## CeO8Sn3 (space group Pm-3m, cubic)
r2SCAN+rVV10 results
cell volume: 138.3 Å³
number of formula units Z: 1
volume per atom: 11.52 Å³

## Ag2Au4Cd3 (space group C2/m, monoclinic)
MACE-MPA-0 (machine-learned potential) results
unit cell volume: 349.0 Å³
number of atoms in the cell: 18
volume per atom: 19.39 Å³

## GeSi3 (space group P3m1, trigonal)
GGA-PBE results
cell volume: 84.78 Å³
number of formula units Z: 1

## Co2F7K (space group I4/mmm, tetragonal)
r2SCAN+U results
cell volume V (Z = 2): 242.2 Å³

## Bi2ILaTe4 (space group P3m1, trigonal)
optB86b-vdW results
unit cell volume (8 atoms): 299.8 Å³

## AgCuPt2 (space group P4mm, tetragonal)
r²SCAN results
unit cell volume (Z = 1): 59.08 Å³

## tin dioxide (SnO2) (space group C2221, orthorhombic)
r²SCAN results
unit cell volume (Z = 8): 546.5 Å³

## MgIn2GeN4 (space group Pmm2)
GGA-PBEsol results
unit-cell volume (8 atoms): 106.3 Å³